Crystal, Functional, Remark, Φ_Bp [eV]
crystalline HfMoN2 on amorphous HfSiO4 with 4.5 O/nm² between them, r²SCAN with HSE06 band edges, a learned potential made the glass; doubtful, 3.826
monoclinic Nb2Se3 (10-1)/cubic PbS (110), r²SCAN+rVV10 with HSE06 band edges, this method failed a lab check: a barrier's change between two metals on one substrate, 0.142
"crystalline AgIr on an a-ZrO2 substrate, interfacial oxygen 7 nm⁻²", r²SCAN with HSE06 band edges, a learned potential made the glass; doubtful, 1.922
AlCo on an a-Al2O3 substrate, r²SCAN with HSE06 band edges, a learned potential made the glass; doubtful, 4.61
Ir3Sb on an a-HfSiO4 substrate, r²SCAN with HSE06 band edges, a learned potential made the glass; doubtful, 3.75
Ba on an a-HfSiO4 substrate, r²SCAN with HSE06 band edges, a learned potential made the glass; doubtful, 5.13